First-principles data

Task: estimate the r2SCAN result for Pr4C2Cl5 [Immm].
Answer: convex hull distance ΔE$_{hull}$ 0.0 meV atom⁻¹, electronic DOS g(E$_F$) 0.18 per eV per atom, bare Sommerfeld coefficient 4.7 mJ/(mol K²) and volumetric mass density 4.74 g/cm3

Task: estimate the r2SCAN result for Ba$_3$PtAu [C2/m, monoclinic].
Answer: convex hull distance ΔE$_{hull}$ 44 meV atom⁻¹, cohesive energy 3.75 eV/atom, electronic DOS g(E$_F$) 0.62 per eV per atom, bare Sommerfeld coefficient 7.25 mJ/(mol K²), volumetric mass density 7.50 g/cm3 and ΔE$_f$ with SOC -0.676 eV/atom

Q: What does r2SCAN give for AcRuPN [P4/nmm]?
A: The convex hull distance ΔE$_{hull}$ is 0.0 meV atom⁻¹, the cohesive energy is 5.78 eV/atom, the electronic DOS g(E$_F$) is 0.26 per eV per atom, the bare Sommerfeld coefficient is 2.48 mJ/(mol K²), the volumetric mass density is 9.21 g/cm3 and the ΔE$_f$ with SOC is -1.276 eV/atom.

Task: estimate the r2SCAN result for MgAlO(PO4) [P21/c].
Answer: heat capacity C$_v$ at 50 K 12.8 J/(mol K), heat capacity C$_v$ at 100 K 43.2 J/(mol K), heat capacity C$_v$ at 200 K 93.6 J/(mol K), heat capacity C$_v$ at 298 K 125.6 J/(mol K), heat capacity C$_v$ at 600 K 171.2 J/(mol K) and heat capacity C$_v$ at 1000 K 188.0 J/(mol K)

Q: What does PBEsol+DMFT give for Mn$_4$VPtC$_2$ [Immm, orthorhombic]?
A: The Sommerfeld coefficient γ is 27.304 mJ/(mol K²).

Task: estimate the r2SCAN result for collinsite (Ca$_2$Mg(PO$_4$)$_2$·2H$_2$O).
Answer: heat capacity C$_v$ at 50 K 28 J/(mol K), heat capacity C$_v$ at 100 K 104 J/(mol K), heat capacity C$_v$ at 200 K 209 J/(mol K), heat capacity C$_v$ at 298 K 274 J/(mol K), heat capacity C$_v$ at 600 K 372 J/(mol K) and heat capacity C$_v$ at 1000 K 418 J/(mol K)

Task: estimate the PBEsol result for HfAlC$_2$ [P4/mmm, tetragonal].
Answer: lowest ω$_{opt}$(Γ) (< 0 if imaginary) 161.6 1/cm, directionally averaged linear coefficient of thermal expansion (CTE) at 300 K 9.139 ppm/°C, α$_{⊥c}$(300 K) 8.405 ppm/°C, linear thermal expansivity along c at 300 K 10.61 ppm/°C, heat-capacity-weighted average of the mode Grüneisen parameters at 300 K 1.958 and C$_p$ at 300 K 81.52 J/(mol K)

Q: What does r2SCAN give for Ca$_2$Au$_2$InGa$_3$ [Cm, monoclinic]?
A: The convex hull distance ΔE$_{hull}$ is 16 meV atom⁻¹, the cohesive energy is 3.37 eV/atom, the electronic DOS g(E$_F$) is 0.27 per eV per atom, the bare Sommerfeld coefficient is 5.04 mJ/(mol K²), the volumetric mass density is 8.05 g/cm3 and the ΔE$_f$ with SOC is -0.640 eV/atom.

Task: estimate the PBEsol+DMFT result for AlZr$_2$Ti [P4/mmm, tetragonal].
Answer: Sommerfeld coefficient γ 11.700 mJ/(mol K²)

Q: What does r2SCAN give for CaCo$_2$Si [R$\bar{3}$m, rhombohedral]?
A: The convex hull distance ΔE$_{hull}$ is 45 meV atom⁻¹, the cohesive energy is 4.37 eV/atom, the electronic DOS g(E$_F$) is 0.30 per eV per atom, the bare Sommerfeld coefficient is 2.84 mJ/(mol K²) and the volumetric mass density is 4.30 g/cm3.

Q: What does r2SCAN give for FeCoSi2 [Cm]?
A: The convex hull distance ΔE$_{hull}$ is 103 meV atom⁻¹, the cohesive energy is 4.98 eV/atom, the electronic DOS g(E$_F$) is 0.40 per eV per atom, the bare Sommerfeld coefficient is 3.76 mJ/(mol K²) and the volumetric mass density is 6.71 g/cm3.

Task: estimate the r2SCAN result for Cr$_2$MnB$_2$ [P4/mbm, tetragonal].
Answer: convex hull distance ΔE$_{hull}$ 10 meV atom⁻¹, cohesive energy 4.86 eV/atom, electronic DOS g(E$_F$) 0.31 per eV per atom, bare Sommerfeld coefficient 3.70 mJ/(mol K²) and volumetric mass density 6.68 g/cm3

Q: What does r2SCAN give for HfCo4In [F-43m]?
A: The convex hull distance ΔE$_{hull}$ is 39 meV atom⁻¹, the cohesive energy is 4.77 eV/atom, the electronic DOS g(E$_F$) is 1.40 per eV per atom, the bare Sommerfeld coefficient is 19.74 mJ/(mol K²), the volumetric mass density is 10.62 g/cm3 and the ΔE$_f$ with SOC is -0.165 eV/atom.

Task: estimate the r2SCAN result for MoIr$_2$Pt [Ama2, orthorhombic].
Answer: convex hull distance ΔE$_{hull}$ 76 meV atom⁻¹, cohesive energy 6.66 eV/atom, electronic DOS g(E$_F$) 0.71 per eV per atom, bare Sommerfeld coefficient 6.68 mJ/(mol K²), volumetric mass density 19.14 g/cm3 and ΔE$_f$ with SOC -0.265 eV/atom

Q: What does r2SCAN give for HfTaCo$_4$ [F$\bar{4}$3m, cubic]?
A: The convex hull distance ΔE$_{hull}$ is 78 meV atom⁻¹, the cohesive energy is 5.69 eV/atom, the electronic DOS g(E$_F$) is 0.80 per eV per atom, the bare Sommerfeld coefficient is 11.34 mJ/(mol K²), the volumetric mass density is 12.48 g/cm3 and the ΔE$_f$ with SOC is -0.157 eV/atom.

Q: What does r2SCAN give for SrMgAuGe2 [I-4m2]?
A: The convex hull distance ΔE$_{hull}$ is 18 meV atom⁻¹, the cohesive energy is 3.53 eV/atom, the electronic DOS g(E$_F$) is 0.22 per eV per atom, the bare Sommerfeld coefficient is 2.60 mJ/(mol K²), the volumetric mass density is 6.95 g/cm3 and the ΔE$_f$ with SOC is -0.597 eV/atom.

Q: What does PET-OMAD-S (machine-learned potential) give for PtSi$_2$ [Fm$\bar{3}$m, cubic]?
A: The directionally averaged linear coefficient of thermal expansion (CTE) at 300 K is 10.38 ppm/°C, the heat-capacity-weighted average of the mode Grüneisen parameters at 300 K is 2.018, the C$_p$ at 300 K is 67.59 J/(mol K) and the entropy at 298.15 K is 80.55 J/(mol K).

Q: What does r2SCAN give for Li$_3$Mg$_2$PdO$_6$ [C2/m, monoclinic]?
A: The convex hull distance ΔE$_{hull}$ is 38 meV atom⁻¹, the cohesive energy is 4.37 eV/atom, the electronic DOS g(E$_F$) is 0.33 per eV per atom, the bare Sommerfeld coefficient is 9.4 mJ/(mol K²) and the volumetric mass density is 4.14 g/cm3.

Q: What does r2SCAN give for La$_2$TaRh$_3$As$_4$ [P$\bar{4}$m2, tetragonal]?
A: The convex hull distance ΔE$_{hull}$ is 128 meV atom⁻¹, the cohesive energy is 5.34 eV/atom, the electronic DOS g(E$_F$) is 0.39 per eV per atom, the bare Sommerfeld coefficient is 9.1 mJ/(mol K²), the volumetric mass density is 9.20 g/cm3 and the ΔE$_f$ with SOC is -0.974 eV/atom.

Task: estimate the PBEsol+DMFT result for Cr$_3$SnGe$_2$ [P6/mmm, hexagonal].
Answer: Sommerfeld coefficient γ 21.138 mJ/(mol K²)

Task: estimate the r2SCAN+rVV10 result for BaPt$_2$BiSb [P2$_1$/m, monoclinic].
Answer: convex hull distance ΔE$_{hull}$ 0.0 meV atom⁻¹, cohesive energy 4.77 eV/atom, electronic DOS g(E$_F$) 0.49 per eV per atom, bare Sommerfeld coefficient 5.75 mJ/(mol K²), volumetric mass density 11.47 g/cm3 and ΔE$_f$ with SOC -0.751 eV/atom

Q: What does r2SCAN+rVV10 give for Rb2AgCaCl6 [P4/mmm]?
A: The convex hull distance ΔE$_{hull}$ is 46 meV atom⁻¹, the cohesive energy is 3.45 eV/atom, the electronic DOS g(E$_F$) is 0.30 per eV per atom, the bare Sommerfeld coefficient is 7.1 mJ/(mol K²) and the volumetric mass density is 3.13 g/cm3.

Task: estimate the r2SCAN result for ZrNbSi [Pnma, orthorhombic].
Answer: convex hull distance ΔE$_{hull}$ 0.0 meV atom⁻¹, cohesive energy 6.41 eV/atom, electronic DOS g(E$_F$) 0.56 per eV per atom, bare Sommerfeld coefficient 3.99 mJ/(mol K²) and volumetric mass density 6.50 g/cm3

Q: What does r2SCAN give for Pd$_7$Ga$_3$ [C2/m, monoclinic]?
A: The phonon entropy S$_{ph}$(50 K) is 44 J/(mol K), the phonon entropy S$_{ph}$(100 K) is 137 J/(mol K), the phonon entropy S$_{ph}$(200 K) is 280 J/(mol K), the phonon entropy S$_{ph}$(298 K) is 373 J/(mol K), the phonon entropy S$_{ph}$(600 K) is 543 J/(mol K) and the phonon entropy S$_{ph}$(1000 K) is 670 J/(mol K).

Task: estimate the PBEsol result for TiNiAl$_2$ [P4/mmm, tetragonal].
Answer: lowest ω$_{opt}$(Γ) (< 0 if imaginary) 152.0 1/cm, directionally averaged linear coefficient of thermal expansion (CTE) at 300 K 11.60 ppm/°C, heat-capacity-weighted average of the mode Grüneisen parameters at 300 K 1.779, C$_p$ at 300 K 92.04 J/(mol K) and entropy at 298.15 K 103.48 J/(mol K)

Q: What does r2SCAN give for LiLa(CN2)2 [P21/m]?
A: The heat capacity C$_v$ at 50 K is 19.2 J/(mol K), the heat capacity C$_v$ at 100 K is 58.4 J/(mol K), the heat capacity C$_v$ at 200 K is 108.0 J/(mol K), the heat capacity C$_v$ at 298 K is 132.8 J/(mol K), the heat capacity C$_v$ at 600 K is 166.4 J/(mol K) and the heat capacity C$_v$ at 1000 K is 183.2 J/(mol K).

Q: What does r2SCAN give for Ni$_9$Sn$_2$Te [P4/mmm, tetragonal]?
A: The convex hull distance ΔE$_{hull}$ is 81 meV atom⁻¹, the cohesive energy is 4.28 eV/atom, the electronic DOS g(E$_F$) is 0.62 per eV per atom, the bare Sommerfeld coefficient is 17.6 mJ/(mol K²), the volumetric mass density is 9.80 g/cm3 and the ΔE$_f$ with SOC is -0.051 eV/atom.

Q: What does r2SCAN give for Mn$_2$PdAl$_3$ [P4/mmm, tetragonal]?
A: The convex hull distance ΔE$_{hull}$ is 26 meV atom⁻¹, the cohesive energy is 4.05 eV/atom, the electronic DOS g(E$_F$) is 0.40 per eV per atom, the bare Sommerfeld coefficient is 5.70 mJ/(mol K²) and the volumetric mass density is 5.89 g/cm3.

Q: What does PET-OMAD-S (machine-learned potential) give for BeCd$_2$S$_3$ [I$\bar{4}$m2, tetragonal]?
A: The lowest ω$_{opt}$(Γ) (< 0 if imaginary) is 48.43 1/cm, the directionally averaged linear coefficient of thermal expansion (CTE) at 300 K is 6.057 ppm/°C, the heat-capacity-weighted average of the mode Grüneisen parameters at 300 K is 0.711, the C$_p$ at 300 K is 132.24 J/(mol K) and the entropy at 298.15 K is 177.12 J/(mol K).

Task: estimate the PBEsol+DMFT result for the (010) facet of NbFeP [Pnma, orthorhombic] (3.6 Å thick layer).
Answer: Sommerfeld coefficient γ 15.174 mJ/(mol K²)

Task: estimate the r2SCAN result for Zr$_3$Ir$_2$Zn [Pmma, orthorhombic].
Answer: convex hull distance ΔE$_{hull}$ 66 meV atom⁻¹, cohesive energy 6.19 eV/atom, electronic DOS g(E$_F$) 0.39 per eV per atom, bare Sommerfeld coefficient 5.52 mJ/(mol K²), volumetric mass density 11.09 g/cm3 and ΔE$_f$ with SOC -0.722 eV/atom

Q: What does r2SCAN give for Ti3TaC4 [Cmmm]?
A: The heat capacity C$_v$ at 50 K is 10.4 J/(mol K), the heat capacity C$_v$ at 100 K is 41.6 J/(mol K), the heat capacity C$_v$ at 200 K is 100.8 J/(mol K), the heat capacity C$_v$ at 298 K is 139.2 J/(mol K), the heat capacity C$_v$ at 600 K is 180.0 J/(mol K) and the heat capacity C$_v$ at 1000 K is 192.0 J/(mol K).